When SnHfO4 [P-4m2, No. 115] (pressurized to 9 GPa) is calculated with r2SCAN, the atomic volume is 10.8 Å3/atom.
When an O dopant on a N site (4-fold site) in rhombohedral NaN3 (1 in every 39 substituted) is calculated with r2SCAN+D3(BJ)-ATM (remark: doubtful: the cell's symmetry or starting geometry may have kept it from a lower structure), the calculated widest gap in the density of states around EF is 3.729 eV.
When CsCoScF6 [C2/m] is calculated with r2SCAN+U, the VB1–VB2 splitting in the spin channel of the VBM is 0.09 eV.
When amorphous In65W18Ge11Si6 oxide is calculated with r2SCAN+rVV10 (remark: a learned potential made the glass), the constant-volume specific heat (harmonic approximation, 100 K) is 0.167 J g⁻¹ K⁻¹, the constant-volume specific heat (harmonic approximation, 150 K) is 0.238 J g⁻¹ K⁻¹, the constant-volume specific heat (harmonic approximation, 200 K) is 0.292 J g⁻¹ K⁻¹, the constant-volume specific heat (harmonic approximation, 250 K) is 0.333 J g⁻¹ K⁻¹, the constant-volume specific heat (harmonic approximation, 300 K) is 0.363 J g⁻¹ K⁻¹ and the constant-volume specific heat (harmonic approximation, 400 K) is 0.404 J g⁻¹ K⁻¹.
When AlCeSi2 [P-3m1, No. 164] is calculated with r2SCAN (remark: the magnetic order is undecided), the maximum on-site magnetic moment is 0.90 μB, the saturation magnetization is 0.14 T, the absolute spin polarisation at the Fermi level is 25 % and the ferromagnetic stabilization energy relative to the lowest competing magnetic order is 0.0 meV per magnetic atom.
When the interface of InAsP (P fraction 0.1875) with InAlAs (In fraction 0.1875) grown on InP(001) is calculated with HSE06 + SOC, the conduction band offset Ec(In0.1875Al0.8125As) − Ec(InAs0.8125P0.1875) is 0.858 eV, the valence band offset Ev(InAs0.8125P0.1875) − Ev(In0.1875Al0.8125As) is 0.384 eV, the calculated energy gap of InAs0.8125P0.1875 is 0.511 eV and the calculated energy gap of In0.1875Al0.8125As is 1.75 eV.
When Al2SrTe2SeS [R3m, No. 160] is calculated with r2SCAN, the ρ is 3.84 g cm⁻³, the E_hull (compound itself excluded from the hull) is 92 meV per atom and the cohesive energy is 3.92 eV atom⁻¹.
When Ba2Sr2In3 [R-3m] is calculated with r2SCAN, the principal EFG component Vzz at the Sr site is 2.31 ×10²¹ V/m², the EFG asymmetry parameter η at the Sr site is 0.00, the magnitude of the Sr quadrupole coupling constant is 17.0 MHz and the highest pure quadrupole resonance frequency of strontium is 2.84 MHz.
When NbTi2ZrN4 [P4/mmm, No. 123] is calculated with PBEsol+DMFT, the largest persistent d-electron local moment in the paramagnet is 0.105 μB, the largest instantaneous d-electron local moment is 1.595 μB and the quasiparticle mass renormalization is 1.162.
When CdK2GeSe4 [I-42m, No. 121] is calculated with r2SCAN, the min. optical phonon freq. at Γ (imag. as negative) is 60.49 cm-1, the average high-frequency dielectric constant is 5.091, the directionally averaged long-wavelength refractive index is 2.256 and the birefringence n∥ − n⊥ relative to the optic axis is 0.322.
We ran r2SCAN+rVV10 on HgC4N2H4Br2 [C2/m, No. 12] and found that its mean Bader charge on mercury atoms is 0.86 e, its mean Bader charge on carbon atoms is 0.56 e, its mean Bader charge on nitrogen atoms is -1.29 e, its mean Bader charge on hydrogen atoms is 0.13 e and its mean Bader charge on bromine atoms is -0.51 e.
When NiPrC2 [Amm2, No. 38] is calculated with r2SCAN, the N(EF) is 0.41 per eV per atom.
We ran r2SCAN on Lu5In3 [P63/mcm] and found that its electron occupation of the 5p subshell per indium atom is 2.6 and its centre of gravity of the occupied In 5p states with respect to the Fermi energy is -1.64 eV.
We ran r2SCAN+U on FeOF [Pmn21, No. 31] (temp. 600 K) and found that its κL is 3.7 W/mK, its lattice contribution to thermal conductivity in the isotopically pure limit is 3.7 W/mK, its phonon thermal conductivity for a grain size of 100 nm is 3.3 W/mK, its phonon thermal diffusivity Dph is 1.1 mm²/s, its volumetric heat capacity at constant volume is 3.51 MJ/(m³ K) and its specific-heat-weighted anharmonic phonon linewidth in percent of frequency is 5.6.
We ran r2SCAN on Sc7SiS5 [Cmcm, No. 63] and found that its interband ε2 at 0.5 eV is 77, its interband ε2 at 0.75 eV is 38, its interband ε2 at 1 eV is 24, its interband ε2 at 1.25 eV is 18, its interband ε2 at 1.5 eV is 15 and its interband ε2 at 2 eV is 7.0.
When ordered Hf0.8Zr0.2 [I4/m, No. 87] is calculated with HSE06, the density of states within about 0.2 eV of the Fermi energy is 1.033 states/eV per atom.
When Pt5RuTi2 [Pbam, No. 55] is calculated with r2SCAN, the mean Bader atomic volume of titanium is 8.8 Å³, the mean Bader atomic volume of ruthenium is 14.8 Å³ and the mean Bader atomic volume of platinum is 17.2 Å³.
When CaAg2Se2O6 [C2/m, No. 12] is calculated with r2SCAN (remark: has imaginary modes; without LO-TO splitting), the maximum zone-center phonon frequency (no LO-TO splitting) is 815 cm-1.
When RhCo2Fe3 [P4/mmm, No. 123] is calculated with r2SCAN, the shear modulus is 104 GPa, the Young's modulus is 266 GPa, the negative ratio of transverse to axial strain is 0.28, the ρ is 8.87 g cm⁻³, the B is 202 GPa and the elastic anisotropy index Aᵁ is 0.59.
We ran r2SCAN on FeCo3 [P4/mmm] and found that its magnetic moment is 2.16 μ_B/atom.
When TlMg2Li [Fm-3m, No. 225] is calculated with r2SCAN + SOC (remark: The undoped crystal's own electrons and holes change the coefficient by 10 μV/K or more up to 10²¹ per cm³ at 300 K, up to 10²¹ at 600 K and up to 10²¹ at 900 K, and the second set's often at heavier doping and lower temperature too. Those values, of which some even have their sign reversed, hang on the overlap, and on giving electrons and holes the same relaxation time. r2SCAN can close a real gap. HSE06 gives these bands no gap), the intrinsic σ/τ at 300 K is 290 ×10¹⁸ per Ω m s, the intrinsic σ/τ at 600 K is 290 ×10¹⁸ per Ω m s and the intrinsic σ/τ at 900 K is 300 ×10¹⁸ per Ω m s.
We ran r2SCAN + SOC on Y4Te3Se4 [C2/m] and found that its Seebeck coefficient at zero doping and 900 K with 1/τ(E) ∝ DOS(E) is -530 uV/K.
When Cu3K2FrAs2 [R-3m, No. 166] is calculated with r2SCAN+rVV10, the E_form is -0.37 eV atom⁻¹.
We ran r2SCAN on MnCs2I6 [Fm-3m, No. 225] and found that its magnetic moment is 0.33 μ_B/atom.